## Cr3Si-type Mo₃Sn
DFT-PBEsol results
linear CTE α_avg (300 K): 6.457 10⁻⁶/K
Grüneisen constant γ at 300 K: 1.883
isobaric heat capacity C_p at T = 300 K: 95.84 J/(mol K)
entropy (298.15 K): 121.76 J/(mol K)

## antiperovskite Sc₃SnC
PET-OMAD-S (machine-learned potential) results
linear CTE α_avg (300 K): 7.901 10⁻⁶/K
Grüneisen constant γ at 300 K: 1.233
isobaric heat capacity C_p at T = 300 K: 108.35 J/(mol K)
entropy (298.15 K): 125.70 J/(mol K)

## Co₂AlSi₃ (space group Pn3̄m)
DFT-PBEsol results
linear CTE α_avg (300 K): 8.613 10⁻⁶/K
Grüneisen constant γ at 300 K: 1.620
isobaric heat capacity C_p at T = 300 K: 132.36 J/(mol K)
entropy (298.15 K): 130.74 J/(mol K)

## TaMn (space group Pm3̄m)
PET-OMAD-S (machine-learned potential) results
linear CTE α_avg (300 K): 7.502 10⁻⁶/K
Grüneisen constant γ at 300 K: 1.921
isobaric heat capacity C_p at T = 300 K: 46.68 J/(mol K)
entropy (298.15 K): 58.94 J/(mol K)

## Y3MgPt4Sb4 (space group P-43m)
DFT-PBEsol results
linear CTE α_avg (300 K): 10.21 10⁻⁶/K
Grüneisen constant γ at 300 K: 1.849
isobaric heat capacity C_p at T = 300 K: 295.0 J/(mol K)
entropy (298.15 K): 463.9 J/(mol K)

## BaCaMo2O8 (space group I-4)
DFT-r2SCAN results
linear CTE α_avg (300 K): 14.24 10⁻⁶/K
Grüneisen constant γ at 300 K: 1.422
isobaric heat capacity C_p at T = 300 K: 233.6 J/(mol K)
entropy (298.15 K): 275.8 J/(mol K)

## fluorite calcium fluoride (CaF2)
DFT-r2SCAN results
linear CTE α_avg (300 K): 16.15 10⁻⁶/K
Grüneisen constant γ at 300 K: 1.653
isobaric heat capacity C_p at T = 300 K: 66.54 J/(mol K)
entropy (298.15 K): 66.09 J/(mol K)
experiment: linear thermal expansion coefficient = 19 10⁻⁶/K (approximate), Grüneisen parameter = 1.83, heat capacity = 16 cal/(mol K) (273 to 303 K, average over range), standard entropy = 68.87 J/(mol K)

## V3Mo (space group Fm-3m)
DFT-PBEsol results
linear CTE α_avg (300 K): 7.199 10⁻⁶/K
Grüneisen constant γ at 300 K: 1.604
isobaric heat capacity C_p at T = 300 K: 96.08 J/(mol K)
entropy (298.15 K): 111.44 J/(mol K)

## zinc-blende indium antimonide (InSb)
PET-OMAD-S (machine-learned potential) results
linear CTE α_avg (300 K): 0.214 10⁻⁶/K
Grüneisen constant γ at 300 K: 0.026
isobaric heat capacity C_p at T = 300 K: 48.34 J/(mol K)
entropy (298.15 K): 87.58 J/(mol K)
experiment: linear thermal expansion coefficient = 5.04 10⁻⁶/K (I, single crystal, 300 K), Grüneisen parameter = 0.8, heat capacity = 49.2 J/(mol K) (zincblende, 300 K), standard entropy = 87.7 J/(mol K) (298 K)

## CuGaTeSe (space group Cc)
DFT-PBEsol results
linear CTE α_avg (300 K): 7.896 10⁻⁶/K
Grüneisen constant γ at 300 K: 0.904
isobaric heat capacity C_p at T = 300 K: 95.80 J/(mol K)
entropy (298.15 K): 153.32 J/(mol K)

## rock-salt thallium(I) chloride (TlCl) (space group Fm3̄m)
DFT-PBEsol results
linear CTE α_avg (300 K): 35.57 10⁻⁶/K
Grüneisen constant γ at 300 K: 1.947
isobaric heat capacity C_p at T = 300 K: 52.34 J/(mol K)
entropy (298.15 K): 111.84 J/(mol K)
experiment: TlCl (CsCl type (B2), Pm-3m): heat capacity = 50.92 J/(mol K) (298 K); TlCl (Pm-3m): linear thermal expansion coefficient = 52.7 10⁻⁶/K (300 K), Grüneisen parameter = 2.46, standard entropy = 26.59 cal/(mol K) (298 K)

## rock-salt lithium chloride (LiCl) (space group Fm3̄m)
PET-OMAD-S (machine-learned potential) results
linear CTE α_avg (300 K): 46.29 10⁻⁶/K
Grüneisen constant γ at 300 K: 2.059
isobaric heat capacity C_p at T = 300 K: 49.90 J/(mol K)
entropy (298.15 K): 58.22 J/(mol K)
experiment: linear thermal expansion coefficient = 44 10⁻⁶/K (rocksalt, 293 K), Grüneisen parameter = 1.54 (expansion), heat capacity = 12 cal/(mol K) (298 K), standard entropy = 59.33 J/(mol K) (298.15 K)

## Pt₄S₃O (space group I4̄2m)
DFT-r2SCAN results
linear CTE α_avg (300 K): 4.409 10⁻⁶/K
Grüneisen constant γ at 300 K: 0.913
isobaric heat capacity C_p at T = 300 K: 170.08 J/(mol K)
entropy (298.15 K): 215.84 J/(mol K)

## MnFe (space group P4/mmm)
DFT-r2SCAN results
linear CTE α_avg (300 K): 9.433 10⁻⁶/K
Grüneisen constant γ at 300 K: 2.270
isobaric heat capacity C_p at T = 300 K: 48.88 J/(mol K)
entropy (298.15 K): 55.82 J/(mol K)

## L10 PdCu
DFT-r2SCAN results
linear CTE α_avg (300 K): 13.11 10⁻⁶/K
Grüneisen constant γ at 300 K: 2.267
isobaric heat capacity C_p at T = 300 K: 49.54 J/(mol K)
entropy (298.15 K): 71.12 J/(mol K)

## CuAg2VTe4 (space group P-42m)
DFT-PBEsol results
linear CTE α_avg (300 K): 10.14 10⁻⁶/K
Grüneisen constant γ at 300 K: 0.550
isobaric heat capacity C_p at T = 300 K: 192.00 J/(mol K)
entropy (298.15 K): 332.56 J/(mol K)